- HfZr₂TaN₄ (space group P3m1): rev-vdW-DF2 conventional cell volume 91.66 Å³, number of formula units Z 1
- 4M-yttrium fluoroselenide: DFT-r2SCAN unit-cell volume (Z = 8) 514.1 Å³
- NbSn₂S₆ (space group C2/m): r²SCAN+D3(BJ)-ATM volume of the conventional unit cell (Z = 2) 404.8 Å³, volume per atom 22.49 Å³
- Al2GeO4(OH)2 (space group Pna21): DFT-r2SCAN volume of the conventional unit cell (Z = 4) 374.0 Å³
- AgInSnSeS₃ (space group Ima2): DFT-r2SCAN unit cell volume 656.0 Å³, number of formula units Z 4, volume per atom 23.43 Å³
- Al₂NP (space group Pmn2₁): DFT-r2SCAN cell volume V 116.9 Å³, number of formula units Z 2
- PtCu₂In (space group P4/mmm): DFT (LDA) unit cell volume (4 atoms) 56.15 Å³
- CH₁₀BN₃ (space group I4₁/amd): r²SCAN+rVV10 volume of the conventional unit cell 1009 Å³, number of formula units Z 8, volume per atom 8.410 Å³
- KZrS₂ (space group R3̄m): DFT-r2SCAN unit cell volume (hexagonal axes, Z = 3) 270.4 Å³, volume per atom 22.53 Å³
- Cs₂Au₂Sb (space group P3̄m1): DFT-r2SCAN cell volume V (Z = 2) 400.3 Å³
- Ba₂CPNBr₂ (space group Cm): vdW-DF3-opt2 volume of the unit cell (14 atoms) 419.6 Å³, volume per atom 29.97 Å³
- Pt₄Co (space group I4/m): SevenNet-l3i5 (machine-learned potential) unit cell volume (Z = 2) 148.7 Å³, volume per atom 14.87 Å³
- Co₄NiAl₃ (space group P4mm): PET-OMat-S (machine-learned potential) unit cell volume 95.71 Å³, number of atoms in the cell 8
- Hf₂GeN₄ (space group I4̄2d): MS-PBEl cell volume (Z = 4) 356.5 Å³
- CoCu₄ (space group C2/m): MEAM (force field) cell volume (Z = 2) 117.6 Å³
- Rb₂CoO₃ (space group Cmcm): DFT-r2SCAN cell volume 476.2 Å³, number of atoms in the cell 24
- sodium lanthanum titanate (space group Cmmm): MACE-MPA-0 (machine-learned potential) cell volume V 237.3 Å³, number of atoms in the cell 20
- C₂₂H₂₄Te₄ (space group P1̄): r²SCAN+rVV10 cell volume (100 atoms) 1129 Å³
- Mo₃AlGa₂Sb₃ (space group Fmm2): r²SCAN+SOC unit cell volume 617.5 Å³, number of atoms in the cell 36, volume per atom 17.15 Å³
- FePd₆Sb (space group P4/mmm): SevenNet-0 (machine-learned potential) cell volume V (8 atoms) 126.0 Å³
- Sc₂GaN₃ (space group Immm): DFT-PBEsol unit cell volume 127.6 Å³, number of atoms in the cell 12, volume per atom 10.63 Å³
- Al3SbTe3 (space group P63mc): r²SCAN+rVV10 unit-cell volume (Z = 2) 433.9 Å³
- Y₆CoBr₁₀ (space group P1̄): DFT-HSE06 cell volume V 546.6 Å³, number of atoms in the cell 17, volume per atom 32.15 Å³
- MgZn₂S₃ (space group Immm): DFT-PBEsol unit cell volume (Z = 2) 196.3 Å³, volume per atom 16.36 Å³
- La₃ScO₆ (space group Cm): DFT-PBE cell volume 335.6 Å³, number of atoms in the cell 20, volume per atom 16.78 Å³
- TlFeO₃ (space group Pnma): DFT-HSE06 unit-cell volume 226.0 Å³, number of formula units Z 4, volume per atom 11.30 Å³
- Ir8Al (space group I4/mmm): DFT-r2SCAN unit cell volume (Z = 2) 256.6 Å³
- GeTiO₃ (space group P4mm): DFT-PBE unit cell volume 66.51 Å³, number of formula units Z 1
- TlLi₂CuS₂ (space group P6̄m2): PET-OMAD-S (machine-learned potential) unit cell volume 107.7 Å³, number of formula units Z 1
- Ti₃Rh₂Pt₂ (space group C2/m): PET-OMat-S (machine-learned potential) volume of the conventional unit cell 214.5 Å³, number of atoms in the cell 14, volume per atom 15.32 Å³
- CdMgSSe (space group P3m1): DFT-PBEsol unit-cell volume 101.6 Å³, number of formula units Z 1
- TaW (space group Cmmm): DFT-PBE unit cell volume (Z = 2) 68.17 Å³